Computed values

Compound, Symmetry, System, Method, Remark, Result
stannite-type Cu2CdSnTe4, -, -, HSE06 with spin–orbit coupling, -, "S (undoped, 300 K) -298 μV/K; S (undoped, 600 K) -172 μV/K; S (undoped, 900 K) -108 μV/K"
TiTa3N4, No. 221, -, "Meep, on r²SCAN", -, WGP extinction ratio at 365 nm 9.8 dB; optical transmission through the wire-grid polarizer (WGP) at 365 nm 53 %
Na2Zn3Al, R-3m, -, "r²SCAN, intrinsic part, bands filled at 300 K", two meshes differ by 21, collinear spin Hall conductivity from r2SCAN with spins parallel to the spin current 19 ħ/e S/cm
Cs3OI, No. 221, -, PET-MAD-S 1.6 (machine-learned potential), -, G_VRH 9.46 GPa; modulus of elasticity (Hill average) 24.10 GPa; single-crystal elastic constant C11 40.47 GPa; single-crystal elastic constant C12 6.41 GPa; single-crystal elastic constant C44 6.24 GPa; Voigt-Reuss-Hill Poisson ratio ν_VRH 0.274
AgHgSBr, No. 51, -, r²SCAN+rVV10, -, enthalpy of formation -0.36 eV/atom
Cs2CeFe2O6, No. 166, -, r²SCAN+U, -, energy above the convex hull 253 meV atom⁻¹; ρ_calc 4.76 g cm⁻³
lithium orthoniobate, No. 139, biaxially strained by +1.5% in the (110) plane, vdW-DF2, -, theoretical energy band gap 1.06 eV
WHfS2Se2, No. 160, -, rVV10, -, lowest q = 0 optical phonon frequency ν_opt (minus sign if imaginary) 20.55 cm-1
PdAl2, No. 225, absolute temperature 300 K, r2SCAN meta-GGA, -, median free path ℓ of the phonons that carry heat 40 nm; median group speed of heat-conducting phonon modes 2.6 km/s; median relaxation time of heat-carrying phonons 14 ps
Mo6AgNi, No. 200, -, DFT (PBEsol), -, G_VRH 86.68 GPa; modulus of elasticity (Hill average) 233.5 GPa; single-crystal elastic constant C11 472.3 GPa; single-crystal elastic constant C12 145.7 GPa; single-crystal elastic constant C44 55.09 GPa; Voigt-Reuss-Hill Poisson ratio ν_VRH 0.347
Ag2HgSiSeS3, No. 8, -, HSE06 with spin–orbit coupling, -, "S (undoped, 900 K) -508 μV/K"
VCoRuAl, F-43m, -, r2SCAN meta-GGA, -, Drude plasma frequency 2.84 eV; RMS Fermi velocity 2.82 ×10⁵ m/s; ρλ 17.5 ×10⁻¹⁶ Ω m²
a-Fe72Si15Zr13, -, -, r2SCAN meta-GGA, a learned potential made the glass, volumetric mass density 7.028 g cm⁻³; E_form -0.084 eV/atom
Ba6ZrS8, No. 225, conduction electrons, r²SCAN with spin–orbit coupling, -, maximum S²σ/τ at 300 K 11 ×10¹⁰ W/(m K² s); maximum S²σ/τ at 600 K 27 ×10¹⁰ W/(m K² s); maximum S²σ/τ at 900 K 40 ×10¹⁰ W/(m K² s)
Pnma Ni2Si(001) on F-43m LuNiSb(110), -, -, r²SCAN+rVV10, this method failed a lab check: work of separation, W_sep 2.90 J/m²
Ba3Sr3Mo2N8, P212121, -, r2SCAN meta-GGA, -, effective electron mass in the a direction 0.74 m0; conduction-band effective mass along b 1.1 m0; effective electron mass in the c direction 4.6 m0